Calculated properties

compound  space group  system  method  result
tetragonal SrCdSbF  P4/nmm, no. 129  -  r2SCAN+rVV10  density 6.08 g/cm³; energy above competing phases 16 meV/atom; cohesive energy 3.73 eV/atom
orthorhombic KTaP2O6(P2O7)  P212121, no. 19  -  DFT (r2SCAN)  elastic constant (C11) 88.9 GPa; elastic constant (C12) 19.6 GPa; elastic constant (C13) 13.2 GPa; elastic constant (C22) 149 GPa; elastic constant (C23) 4.3 GPa; elastic constant (C33) 39.7 GPa
rhombohedral Th2CP  R-3m, no. 166  -  DFT (r2SCAN)  field gradient Vzz (P) 0.01 ×10²¹ V/m²
trigonal Mg2SiO4  P-3m1, no. 164  at T = 600 K  DFT (r2SCAN)  lattice thermal conductivity within one 100 nm grain (a) 3.1 W/(m K); lattice thermal conductivity within one 100 nm grain (b) 3.1 W/(m K); lattice thermal conductivity within one 100 nm grain (c) 6.4 W/(m K)
monoclinic MoO(PO4)  Cc, no. 9  -  r2SCAN+U and HSE06  elastic constant (C46) -1.7 GPa
monoclinic CsNpSe2F  P21/m, no. 11  -  r2SCAN+rVV10  hole mass (along b) 1.3 m_e; hole mass (at 9° from a) 12 m_e; hole mass (at 9° from the normal to the ab plane) 28 m_e
tetragonal Dy2MgGe2  P4/mbm, no. 127  -  DFT (r2SCAN)  interband ε2 (3 eV) 15; interband ε2 (5 eV) 9.2
tetragonal Rh3CoGa4  P4/mmm, no. 123  -  PBEsol+DMFT  largest lasting moment of a d shell in the paramagnet 0.357 μB; largest instantaneous moment of a d shell 1.424 μB; mass enhancement of the quasiparticles 1.409
orthorhombic Sc4Pt7Si2  Pbam, no. 55  -  DFT (r2SCAN)  field gradient Vzz (Si) -1.03 ×10²¹ V/m²; field gradient's asymmetry (Si) 0.90
rhombohedral LiTaF6  R-3, no. 148  -  r2SCAN+D4  volume 13 Å³/atom
monoclinic Mg2PdAu2  C2/m, no. 12  -  DFT (r2SCAN)  nearest neighbours (Mg–Pd) 2.72 Å; nearest neighbours (Mg–Au) 2.74 Å
rock-salt SnSb(1 1 0) surface  Fm-3m, no. 225  -  DFT (r2SCAN)  surface energy 0.5 J/m2